First-principles data

| Formula | Symmetry | Method | Remark | E_form [eV/atom] | experiment |
|---|---|---|---|---|---|
| O3Rb2Sn | Cmcm | DFT-r2SCAN | - | -1.8 | - |
| ordered Cd0.25Hg0.25Zn0.5S | Aem2 | DFT-r2SCAN | - | -0.7 | - |
| Ti2V2Al | I4/mmm | DFT-r2SCAN | - | -0.2 | - |
| CaCrNiO9P2 | Pnma | r2SCAN+U | - | -2.5 | - |
| BaNb4O11 | P6_322 | DFT-HSE06 | - | -2.8 | - |
| AlCu4ScTiZn | P4/mmm | AM05 | - | -0.3 | - |
| β-O2Pb | P4_2/mnm | DFT-r2SCAN | - | -1.0 | formation enthalpy -277.4 kJ/mol, or -0.9584 eV/atom (plattnerite, 298.15 K) |
| LuNbO3 | Pnma | DFT-r2SCAN | - | -3.3 | - |
| Ge23Hf7Nb42 | Pm | DFT-r2SCAN | - | -0.4 | - |
| Al2CoCuIr2Ti2 | P-4m2 | DFT-r2SCAN | - | -0.8 | - |
| Cs2FeNiO4 | P2_1 | r2SCAN+U | - | -1.5 | - |
| ordered Sn0.5Ge0.5Bi2Te4 | Cm | LAK | doubtful: it includes the strain energy of another functional's geometry | -0.1 | - |
| SrP3 | C2/m | N12 | - | -0.6 | - |
| GaN7Sc6 | I4/mmm | N12 | - | -1.5 | - |
| GeNiSrZn2 | Cmcm | MACE-MPA-0 (machine-learned potential) | - | -0.3 | - |
| NbO6TaZn | C2/m | r2SCAN0 | - | -2.8 | - |
| Ca2Rh2Zn3Ga | Cm | DFT-r2SCAN | - | -0.5 | - |
| CoGe4La2Pd3 | P4mm | DFT-r2SCAN | - | -0.8 | - |
| Ba2In3Mg | Cm | r2SCAN+rVV10 | - | -0.5 | - |
| BrInO8S2 | C2/m | DFT-r2SCAN | - | -1.3 | - |
| Ga2IrTa5 | I4/mcm | DFT-r2SCAN | - | -0.3 | - |
| Ti2Ni-type CoHf2 | - | DFT (LDA) | - | -0.3 | - |
| AuF48In7Nb8 | R-3 | DFT-r2SCAN | - | -3.0 | - |
| AlAs16Mg8Sn7 | I-4 | HSEsol | - | -0.4 | - |